r2SCAN+rVV10 predicts that Cs9SbTe3 in Pm-3m has a unit cell volume of 710.4 Å³ and a number of atoms in the cell of 13.
MS1 predicts that SrTiSi2O7 in Cmcm has a cell volume (44 atoms) of 558.2 Å³ and a volume per atom of 12.69 Å³.
MACE-MPA-0 (machine-learned potential) predicts that ReNi4Pd2Zn in P-4m2 has a unit cell volume (8 atoms) of 103.0 Å³.
MACE-MPA-0 (machine-learned potential) predicts that V2CoNiSi2 in P-4m2 has a cell volume V of 81.98 Å³ and a number of formula units Z of 1.
PBEsol predicts that LuIr in P63/mmc has a cell volume (4 atoms) of 84.57 Å³.
PBEsol gives K3LaBr6 in C2/m a volume of the conventional unit cell of 775.8 Å³ and a number of formula units Z of 2.
LDA gives CaInSnH in P3m1 a conventional cell volume of 85.02 Å³ and a number of atoms in the cell of 4.
r2SCAN predicts that CaNiGe2 in Cmcm has a unit cell volume (Z = 4) of 291.5 Å³.
PBE gives half-Heusler MgNiBi in F-43m a unit cell volume (12 atoms) of 247.3 Å³.
LDA predicts that In2SnS in I-42d has a unit cell volume (Z = 4) of 467.2 Å³.
r2SCAN predicts that YPtSb in F-43m has a unit cell volume of 285.4 Å³ and a number of formula units Z of 4.
PBEsol predicts that Ga2NAs in P3m1 has a cell volume of 67.81 Å³ and a number of atoms in the cell of 4.
PET-OMAD-S (machine-learned potential) gives CdHg2ZnS2Se2 in Pmm2 a unit-cell volume (8 atoms) of 200.9 Å³.
r2SCAN gives HfTaV4N6 in P3m1 a unit cell volume of 113.6 Å³ and a number of atoms in the cell of 12.
HSE06 predicts that Al(SO4)F in Pna21 has a volume of the unit cell (Z = 4) of 327.3 Å³.
r2SCAN+SOC predicts that Sc2ZrCu3 in P4/mmm has a unit cell volume (6 atoms) of 102.3 Å³.
vdW-DF-cx gives MgSF in C2/m a cell volume of 206.7 Å³ and a number of formula units Z of 4.
PBEsol gives YCu2GeAs in I4mm a unit cell volume of 165.6 Å³, a number of atoms in the cell of 10 and a volume per atom of 16.56 Å³.
rVV10 predicts that InGaI6 in C2 has a unit-cell volume of 609.9 Å³, a number of formula units Z of 2 and a volume per atom of 38.12 Å³.
r2SCAN predicts that Co7Rh in Fm-3m has a unit cell volume of 364.8 Å³ and a number of formula units Z of 4.
PET-OMAD-S (machine-learned potential) gives BaAlGaTe4 in P-42m a unit cell volume of 472.5 Å³ and a number of formula units Z of 2.
r2SCAN+rVV10 predicts that TlInBr2 in Fm-3m has a unit cell volume of 488.2 Å³ and a number of formula units Z of 4.
HSE06 gives CuGaSnTe4 in I-4 a cell volume of 444.5 Å³ and a number of atoms in the cell of 14.
CHGNet 0.3.0 (machine-learned potential) gives grattarolaite (Fe3PO7) a unit cell volume (hexagonal axes) of 401.6 Å³ and a number of atoms in the cell of 33.
r2SCAN predicts that TaV5Rh2 in P-4m2 has a volume of the unit cell (8 atoms) of 112.6 Å³.
LDA predicts that MgCdZnTe2Se in C2 has a volume of the unit cell of 696.4 Å³ and a number of formula units Z of 4.
r2SCAN+rVV10 predicts that Ta2TeSe2 in P21/m has a cell volume V of 215.4 Å³ and a number of atoms in the cell of 10.
r2SCAN predicts that Sc2SbI2 in P-3m1 has a unit cell volume (5 atoms) of 158.2 Å³.
WC predicts that LaZnAl in P-6m2 has a unit cell volume (Z = 1) of 69.00 Å³.
PET-OMat-S (machine-learned potential) gives Ga2AlP3 in Imm2 a unit cell volume (Z = 2) of 250.5 Å³ and a volume per atom of 20.87 Å³.
PBEsol gives InSbO3 in R3m a unit cell volume (hexagonal axes) of 235.5 Å³ and a number of atoms in the cell of 15.
rigid-ion Morse (force field) predicts that Al4SiO8 in C2/m has a unit cell volume of 240.1 Å³, a number of formula units Z of 2 and a volume per atom of 9.235 Å³.